Q: What does PBEsol give for PdAu3N (Pm-3m)?
A: The unit cell volume (Z = 1) is 76.03 Å³.

Task: estimate the r2SCAN result for RbCeNbO5 (C2/c).
Answer: volume of the unit cell 589.8 Å³ and number of formula units Z 4

Task: estimate the PBEsol result for BaSb2 (Pa-3).
Answer: unit cell volume (12 atoms) 524.5 Å³

Task: estimate the r2SCAN result for MnScSi (P4/nmm).
Answer: unit cell volume (Z = 2) 100.3 Å³

Q: What does r2SCAN give for CoZn2Si (P4/nmm)?
A: The unit cell volume is 110.6 Å³, the number of atoms in the cell is 8 and the volume per atom is 13.83 Å³.

Task: estimate the PBEsol result for PtAuAg2 (P4mm).
Answer: unit cell volume 64.87 Å³ and number of formula units Z 1

Task: estimate the r2SCAN result for Cu$_3$Dy$_3$Sb$_4$ (I$\bar{4}$3d).
Answer: unit cell volume 867.2 Å³ and number of atoms in the cell 40

Q: What does HSE06 give for Ni$_3$Pd$_3$FeMn$_2$ (R32) (remark: not the ground state)?
A: The conventional cell volume (hexagonal axes, 27 atoms) is 379.0 Å³ and the volume per atom is 14.04 Å³.